crystal & symmetry & method & result \\
\hline
Sr2LuTaO6 & Fm-3m & DFT-r2SCAN & density 7.38 g/cm3; energy above the convex hull of competing phases 49 meV/atom; cohesive energy per atom 6.72 eV atom⁻¹ \\
Cl$_{4}$Cs$_{2}$I$_{2}$Pt & #139 & r²SCAN+rVV10 & calculated energy gap 0.31 eV \\